formula	space group	system	method	remark	result	measured
β-Ga0.5Al1.5O3/β-Ga1.75Al0.25O3 heterojunction, pseudomorphic on β-Ga0.5Al1.5O3(010)	-	-	a dielectric-dependent hybrid + spin-orbit coupling	this method failed a lab check: barrier for holes	E_v(first layer) - E_v(second layer) -0.200 eV	-
Tl2VBr5	Cmcm	-	r2SCAN+U+rVV10	-	m*_h,b 1.5 m_0; m_h* (∥ c) 3.0 m_0; hole effective mass along a 3.1 m_0	-
WAl5	P6322	-	r²SCAN	-	tungsten phonon band centre 141 cm^-1; aluminum phonon band centre 282 cm^-1	-
Be2N	P-3m1	-	GGA-PBEsol	-	magnetic moment per atom 0.0 μB/atom	-
SrMgCoF6	P-31c	-	r2SCAN+U	-	calculated smallest direct band-gap energy E_g,dir 4.09 eV	-
MgRhIrGa	F-43m	-	r²SCAN	-	L* value 76; CIE a* -2; b* coordinate in CIELAB colour space 5; CIELAB chroma 5	-
non-crystalline 77SiO2–23MgO (mol%)	-	-	r2SCAN+rVV10	a learned potential made the glass	mean Born effective charge (BEC) on magnesium atoms 1.97 e; mean Born effective charge (BEC) on oxygen atoms -1.61 e; mean Born effective charge (BEC) on silicon atoms 3.14 e	-
monoclinic Li2Mn(SO4)2	-	(100) surface, O (out of SO) termination above S (out of SO) and O, from the bulk band edges	r2SCAN+U	-	surface ionization potential (IP) 8.9 eV	-
La3Ni	Pnma	-	r²SCAN	-	percent change in lattice parameter a per 1% change in volume 0.35; relative change in lattice constant b (%) for a volume expansion of 1% 0.52; percent c-axis strain at 1% volumetric strain 0.12	-
Sr2RhAg	P21/m	-	r²SCAN	-	reflection dip wavelength λ_dip 470 nm; dip reflectivity R_dip 47 %	-
MgMn3Te4	P-4m2	-	r2SCAN+rVV10	-	heat capacity per unit mass at constant volume and 298 K 0.272 J/(g K)	-
CuSnIrS4	Imma	at 600 K	r²SCAN	-	κ_L ∥ a (within one 100 nm grain) 2.0 W/m-K; κ_L along b in a single 100 nm grain 2.5 W/m-K; lattice thermal conductivity κ_L of an individual 100 nm crystallite along the c axis 2.1 W/m-K	-
Cr8Mn	I4/mmm	-	r²SCAN	-	second-order elastic constant C11 214 GPa; second-order elastic constant C12 10.3 GPa; second-order elastic constant C13 3.1 GPa; second-order elastic constant C33 265 GPa; second-order elastic constant C44 105 GPa; second-order elastic constant C66 104 GPa	-
Li2HfBr6	P-31m	-	rev-vdW-DF2	-	calculated max. energy gap near E_F 3.096 eV; calculated energy gap between occupied and unoccupied states 3.096 eV	-
CuReO4	I41cd	-	r²SCAN	-	energy above the ground-state hull 1 meV atom⁻¹; energy of cohesion 5.23 eV/atom; calculated density 5.84 g/cc; formation energy per atom including spin-orbit coupling -1.421 eV/atom	CuReO4 (phase not stated): density = 5.7 g/cm³
hexagonal ZnS	-	-	r²SCAN	-	lowest optical phonon frequency at Γ (imaginary shown as negative) 71.91 cm^-1	-